DFT-r2SCAN gives orthorhombic Pd3Au3Al (space group Cmmm, #65) an imaginary part of the dielectric constant due to interband transitions at 3 eV of 9.7 and an imaginary part of the dielectric constant due to interband transitions at 5 eV of 5.7. DFT-r2SCAN gives orthorhombic Mo2CoNi (space group Pmmm, #47) an imaginary part of the dielectric constant due to interband transitions at 3 eV of 29 and an imaginary part of the dielectric constant due to interband transitions at 5 eV of 10. DFT-r2SCAN gives tetragonal Sc2Rh5SnB2 (space group P4/mbm, #127) an imaginary part of the dielectric constant due to interband transitions at 3 eV of 14 and an imaginary part of the dielectric constant due to interband transitions at 5 eV of 12. DFT-r2SCAN predicts that Hf6CoP2 (space group P-62m) has an imaginary part of the dielectric constant due to interband transitions at 0.5 eV of 56, an imaginary part of the dielectric constant due to interband transitions at 0.75 eV of 37, an imaginary part of the dielectric constant due to interband transitions at 1 eV of 25, an imaginary part of the dielectric constant due to interband transitions at 1.25 eV of 26, an imaginary part of the dielectric constant due to interband transitions at 1.5 eV of 29 and an imaginary part of the dielectric constant due to interband transitions at 2 eV of 23. DFT-r2SCAN predicts that orthorhombic Y2CoB10 (space group Pbam, #55) has an imaginary part of the dielectric constant due to interband transitions at 3 eV of 12 and an imaginary part of the dielectric constant due to interband transitions at 5 eV of 8.3. DFT-r2SCAN predicts that tetragonal AgAu3 (space group I4/mmm, #139) has an imaginary part of the dielectric constant due to interband transitions at 3 eV of 7.2 and an imaginary part of the dielectric constant due to interband transitions at 5 eV of 4.5. DFT-r2SCAN predicts that orthorhombic YPtSn4 (space group Cmcm, #63) has an imaginary part of the dielectric constant due to interband transitions at 0.5 eV of 68, an imaginary part of the dielectric constant due to interband transitions at 0.75 eV of 45, an imaginary part of the dielectric constant due to interband transitions at 1 eV of 38, an imaginary part of the dielectric constant due to interband transitions at 1.25 eV of 34, an imaginary part of the dielectric constant due to interband transitions at 1.5 eV of 34 and an imaginary part of the dielectric constant due to interband transitions at 2 eV of 28. DFT-r2SCAN gives trigonal CaAlSi2 (space group P-3m1, #164) an imaginary part of the dielectric constant due to interband transitions at 0.5 eV of 1.3, an imaginary part of the dielectric constant due to interband transitions at 0.75 eV of 5.1, an imaginary part of the dielectric constant due to interband transitions at 1 eV of 7.5, an imaginary part of the dielectric constant due to interband transitions at 1.25 eV of 8.7, an imaginary part of the dielectric constant due to interband transitions at 1.5 eV of 7.3 and an imaginary part of the dielectric constant due to interband transitions at 2 eV of 11. DFT-r2SCAN predicts that tetragonal PdPt7Bi2P2 (space group I4/mmm, #139) has an imaginary part of the dielectric constant due to interband transitions at 0.5 eV of 104, an imaginary part of the dielectric constant due to interband transitions at 0.75 eV of 53, an imaginary part of the dielectric constant due to interband transitions at 1 eV of 43, an imaginary part of the dielectric constant due to interband transitions at 1.25 eV of 45, an imaginary part of the dielectric constant due to interband transitions at 1.5 eV of 33 and an imaginary part of the dielectric constant due to interband transitions at 2 eV of 18. DFT-r2SCAN gives tetragonal NbV5Ir2 (space group P-4m2, #115) an imaginary part of the dielectric constant due to interband transitions at 0.5 eV of 74, an imaginary part of the dielectric constant due to interband transitions at 0.75 eV of 88, an imaginary part of the dielectric constant due to interband transitions at 1 eV of 58, an imaginary part of the dielectric constant due to interband transitions at 1.25 eV of 47, an imaginary part of the dielectric constant due to interband transitions at 1.5 eV of 47 and an imaginary part of the dielectric constant due to interband transitions at 2 eV of 40. r2SCAN+rVV10 predicts that monoclinic CaLa2ScTe4 (space group P2/m, #10) has an imaginary part of the dielectric constant due to interband transitions at 3 eV of 3.5 and an imaginary part of the dielectric constant due to interband transitions at 5 eV of 8.2. DFT-r2SCAN gives orthorhombic La2Al3 (space group Cmce, #64) an imaginary part of the dielectric constant due to interband transitions at 3 eV of 12 and an imaginary part of the dielectric constant due to interband transitions at 5 eV of 8.4. DFT-r2SCAN gives tetragonal SrAgIn5 (space group P4/mmm, #123) an imaginary part of the dielectric constant due to interband transitions at 3 eV of 7.3 and an imaginary part of the dielectric constant due to interband transitions at 5 eV of 3.5. DFT-r2SCAN predicts that tetragonal YIrPtSi2 (space group P4/nmm, #129) has an imaginary part of the dielectric constant due to interband transitions at 0.5 eV of 33, an imaginary part of the dielectric constant due to interband transitions at 0.75 eV of 31, an imaginary part of the dielectric constant due to interband transitions at 1 eV of 28, an imaginary part of the dielectric constant due to interband transitions at 1.25 eV of 23, an imaginary part of the dielectric constant due to interband transitions at 1.5 eV of 14 and an imaginary part of the dielectric constant due to interband transitions at 2 eV of 14. DFT-r2SCAN gives cubic Mg2CuAu (space group Fm-3m, #225) an imaginary part of the dielectric constant due to interband transitions at 3 eV of 4.0 and an imaginary part of the dielectric constant due to interband transitions at 5 eV of 3.2. DFT-r2SCAN gives tetragonal Y2RuIr3Si4 (space group P-4m2, #115) an imaginary part of the dielectric constant due to interband transitions at 0.5 eV of 56, an imaginary part of the dielectric constant due to interband transitions at 0.75 eV of 40, an imaginary part of the dielectric constant due to interband transitions at 1 eV of 29, an imaginary part of the dielectric constant due to interband transitions at 1.25 eV of 28, an imaginary part of the dielectric constant due to interband transitions at 1.5 eV of 15 and an imaginary part of the dielectric constant due to interband transitions at 2 eV of 15. DFT-r2SCAN gives tetragonal LaY2Ni2B2N3 (space group I4/mmm, #139) an imaginary part of the dielectric constant due to interband transitions at 0.5 eV of 27, an imaginary part of the dielectric constant due to interband transitions at 0.75 eV of 13, an imaginary part of the dielectric constant due to interband transitions at 1 eV of 11, an imaginary part of the dielectric constant due to interband transitions at 1.25 eV of 7.2, an imaginary part of the dielectric constant due to interband transitions at 1.5 eV of 5.7 and an imaginary part of the dielectric constant due to interband transitions at 2 eV of 4.2. DFT-r2SCAN predicts that CuGa5O8 (space group F-43m) has an imaginary part of the dielectric constant due to interband transitions at 0.5 eV of 2.8, an imaginary part of the dielectric constant due to interband transitions at 0.75 eV of 0.87, an imaginary part of the dielectric constant due to interband transitions at 1 eV of 0.47, an imaginary part of the dielectric constant due to interband transitions at 1.25 eV of 0.33, an imaginary part of the dielectric constant due to interband transitions at 1.5 eV of 0.27 and an imaginary part of the dielectric constant due to interband transitions at 2 eV of 0.17. DFT-r2SCAN gives orthorhombic NbNiRhIr (space group Pmmm, #47) an imaginary part of the dielectric constant due to interband transitions at 0.5 eV of 23, an imaginary part of the dielectric constant due to interband transitions at 0.75 eV of 30, an imaginary part of the dielectric constant due to interband transitions at 1 eV of 31, an imaginary part of the dielectric constant due to interband transitions at 1.25 eV of 38, an imaginary part of the dielectric constant due to interband transitions at 1.5 eV of 44 and an imaginary part of the dielectric constant due to interband transitions at 2 eV of 48. DFT-r2SCAN predicts that Au8Sn2Bi (space group C2/m) has an imaginary part of the dielectric constant due to interband transitions at 0.5 eV of 122, an imaginary part of the dielectric constant due to interband transitions at 0.75 eV of 78, an imaginary part of the dielectric constant due to interband transitions at 1 eV of 61, an imaginary part of the dielectric constant due to interband transitions at 1.25 eV of 43, an imaginary part of the dielectric constant due to interband transitions at 1.5 eV of 34 and an imaginary part of the dielectric constant due to interband transitions at 2 eV of 19. DFT-r2SCAN gives tetragonal ScZrAs (space group P4/nmm, #129) an imaginary part of the dielectric constant due to interband transitions at 3 eV of 12 and an imaginary part of the dielectric constant due to interband transitions at 5 eV of 8.5. DFT-r2SCAN gives monoclinic SrMg9Ag3 (space group C2/m, #12) an imaginary part of the dielectric constant due to interband transitions at 0.5 eV of 131, an imaginary part of the dielectric constant due to interband transitions at 0.75 eV of 65, an imaginary part of the dielectric constant due to interband transitions at 1 eV of 36, an imaginary part of the dielectric constant due to interband transitions at 1.25 eV of 23, an imaginary part of the dielectric constant due to interband transitions at 1.5 eV of 16 and an imaginary part of the dielectric constant due to interband transitions at 2 eV of 12. DFT-r2SCAN gives tetragonal BaMg2GaGe (space group I4mm, #107) an imaginary part of the dielectric constant due to interband transitions at 3 eV of 13 and an imaginary part of the dielectric constant due to interband transitions at 5 eV of 5.5. DFT-r2SCAN gives orthorhombic Pt2Sb (space group Aea2, #41) an imaginary part of the dielectric constant due to interband transitions at 3 eV of 15 and an imaginary part of the dielectric constant due to interband transitions at 5 eV of 8.5. DFT-r2SCAN gives orthorhombic SrGaGe (space group Imm2, #44) an imaginary part of the dielectric constant due to interband transitions at 0.5 eV of 21, an imaginary part of the dielectric constant due to interband transitions at 0.75 eV of 21, an imaginary part of the dielectric constant due to interband transitions at 1 eV of 14, an imaginary part of the dielectric constant due to interband transitions at 1.25 eV of 13, an imaginary part of the dielectric constant due to interband transitions at 1.5 eV of 11 and an imaginary part of the dielectric constant due to interband transitions at 2 eV of 9.2. DFT-r2SCAN predicts that cubic Ba2Pt (space group Fm-3m, #225) has an imaginary part of the dielectric constant due to interband transitions at 0.5 eV of 5.8, an imaginary part of the dielectric constant due to interband transitions at 0.75 eV of 30, an imaginary part of the dielectric constant due to interband transitions at 1 eV of 40, an imaginary part of the dielectric constant due to interband transitions at 1.25 eV of 24, an imaginary part of the dielectric constant due to interband transitions at 1.5 eV of 8.8 and an imaginary part of the dielectric constant due to interband transitions at 2 eV of 3.2. DFT-r2SCAN gives Pd8Sb3 (space group R-3c) an imaginary part of the dielectric constant due to interband transitions at 3 eV of 8.9 and an imaginary part of the dielectric constant due to interband transitions at 5 eV of 6.5. DFT-r2SCAN gives Mg3AuAl3Ge2 (space group P-62m) an imaginary part of the dielectric constant due to interband transitions at 3 eV of 31 and an imaginary part of the dielectric constant due to interband transitions at 5 eV of 6.5. DFT-r2SCAN gives tetragonal Pd2HfIn (space group P4/mmm, #123) an imaginary part of the dielectric constant due to interband transitions at 0.5 eV of 44, an imaginary part of the dielectric constant due to interband transitions at 0.75 eV of 30, an imaginary part of the dielectric constant due to interband transitions at 1 eV of 32, an imaginary part of the dielectric constant due to interband transitions at 1.25 eV of 25, an imaginary part of the dielectric constant due to interband transitions at 1.5 eV of 22 and an imaginary part of the dielectric constant due to interband transitions at 2 eV of 17. DFT-r2SCAN gives FeRh2Cu (space group Fm-3m) an imaginary part of the dielectric constant due to interband transitions at 0.5 eV of 116, an imaginary part of the dielectric constant due to interband transitions at 0.75 eV of 78, an imaginary part of the dielectric constant due to interband transitions at 1 eV of 52, an imaginary part of the dielectric constant due to interband transitions at 1.25 eV of 47, an imaginary part of the dielectric constant due to interband transitions at 1.5 eV of 39 and an imaginary part of the dielectric constant due to interband transitions at 2 eV of 33. DFT-r2SCAN predicts that orthorhombic Mg3Ag5 (space group Cmmm, #65) has an imaginary part of the dielectric constant due to interband transitions at 3 eV of 4.5 and an imaginary part of the dielectric constant due to interband transitions at 5 eV of 3.0. DFT-r2SCAN gives CaLaNiAu (space group Amm2) an imaginary part of the dielectric constant due to interband transitions at 0.5 eV of 57, an imaginary part of the dielectric constant due to interband transitions at 0.75 eV of 42, an imaginary part of the dielectric constant due to interband transitions at 1 eV of 29, an imaginary part of the dielectric constant due to interband transitions at 1.25 eV of 23, an imaginary part of the dielectric constant due to interband transitions at 1.5 eV of 20 and an imaginary part of the dielectric constant due to interband transitions at 2 eV of 15.